First-principles data

compound, space group, method, result
monoclinic Y2PtSn2, "C2/m, monoclinic", DFT-r2SCAN, shear modulus 41.7 GPa; E 108 GPa; Poisson's ratio (μ) 0.30; mass density 8.35 g cm⁻³; bulk modulus (K) 88.8 GPa; Ranganathan–Ostoja-Starzewski anisotropy index 0.39
tetragonal Cu2TeS, "P-4m2, tetragonal", r2SCAN+rVV10, shear modulus 19 GPa; E 52 GPa